First-principles data

| Crystal | Space group | System | Functional | Remark | Result |
|---|---|---|---|---|---|
| Cd5ZnSTe5 | #25 | - | PBEsol+U | - | orientationally averaged effective hole mass (harmonic average) 0.146 m0 |
| brannerite-type CdV2O6 | #12 | vanadium antisite on the Cd site | r2SCAN with HSE06 band edges | further charges may be stable | ε(+/3+) − Ev 1.87 eV; Ec − ε(+/3+) 1.82 eV; ε(0/+) − Ev 2.67 eV; donor ionization energy (0/+) 1.02 eV |
| Sc3BiTe2 | #71 | (001) surface plane, 6.2 Å slab | vdW-DF3-opt2 | - | N(E) within ~0.2 eV of EF 0.751 states/eV per atom |
| Co0.75Zn0.25TiO3 | #148 | random-alloy phase | r2SCAN+U | - | D_calc 5.02 g/cm3; volume expansion relative to Vegard's rule 0.0 % |
| Na2ZrF6 | P-62m | - | HSE06+BSE | - | Eb (lowest direct exciton) 2.556 eV; photon energy of the first optically allowed exciton resonance 7.391 eV; refractive index n at 589 nm with electron-hole interaction 1.620 |
| Ba3CdTa2O9 | #164 | - | DFT-r2SCAN | - | E_form -3.06 eV atom⁻¹ |
| Ba2Sc2O5 | #62 | - | DFT-r2SCAN | - | bulk modulus B0 108 GPa |
| TiCo4Al3 | #139 | - | AM05 | - | net magnetization 0.09 μB per atom |